Task: estimate the DFT (r2SCAN) result for SrCu [P63/mmc].
Answer: volume of the unit cell 249.1 Å³ and number of formula units Z 4

Task: estimate the DFT (r2SCAN) result for Mg4(CN2)N2 [Pnma].
Answer: unit cell volume (Z = 4) 400.7 Å³

Task: estimate the DFT (r2SCAN) result for Nb2Ru5Ni [Pmmm].
Answer: volume of the conventional unit cell 113.1 Å³, number of atoms in the cell 8 and volume per atom 14.14 Å³

Q: What does r2SCAN+rVV10 give for ordered NbSe0.5S2.5 [P-1]?
A: The cell volume V (16 atoms) is 318.9 Å³ and the volume per atom is 19.93 Å³.

Q: What does SevenNet-l3i5 (machine-learned potential) give for MnFeNi2 [Pmmm]?
A: The cell volume is 45.05 Å³ and the number of atoms in the cell is 4.

Task: estimate the DFT (PBEsol) result for hexagonal diamond Si.
Answer: unit cell volume (4 atoms) 80.07 Å³

Q: What does revTPSS give for B4C [Cm]?
A: The volume of the conventional unit cell is 215.4 Å³ and the number of atoms in the cell is 30.

Q: What does optB86b-vdW give for WMo2Te6 [Cmcm]?
A: The unit cell volume is 913.0 Å³ and the number of formula units Z is 4.

Task: estimate the DFT (r2SCAN) result for Li8Mg4Hg3ZnP8 [P-4].
Answer: cell volume 431.5 Å³, number of atoms in the cell 24 and volume per atom 17.98 Å³

Q: What does optB88-vdW give for BiTaBr8 [P2/m]?
A: The unit-cell volume (Z = 1) is 318.1 Å³.

Q: What does DFT (PBEsol) give for Cd7Ag [Fm-3m]?
A: The unit cell volume is 644.1 Å³, the number of formula units Z is 4 and the volume per atom is 20.13 Å³.

Q: What does rigid-ion Morse (force field) give for Mg2GeSiO6 [P21/c]?
A: The cell volume V (20 atoms) is 180.8 Å³ and the volume per atom is 9.039 Å³.